Calculated properties

barium osmium oxide (Ba2OsO4) in I4/mmm, no. 139; r2SCAN+rVV10; net magnetization: 0.00 Bohr magnetons per atom
TlCaI3 in R-3; r2SCAN+rVV10; net magnetization: 0.00 Bohr magnetons per atom
potassium auride (KAu) in Fm-3m, no. 225; HSE06; net magnetization: 0.00 Bohr magnetons per atom
Ti-Fe-Pd compound Ti4Fe3Pd in Im-3m, no. 229; r2SCAN; net magnetization: 0.14 Bohr magnetons per atom